Calculated properties

With r2SCAN, we obtain for monoclinic MnNa2PuSe4 in P2/m a shortest Mn–Se distance of 2.76 Å, a shortest Pu–Se distance of 2.80 Å and a shortest Na–Se distance of 2.98 Å.
With r2SCAN+rVV10, we obtain for monoclinic N3P2Sr8 in C2/m a shortest Sr–N distance of 2.56 Å and a shortest Sr–P distance of 3.04 Å.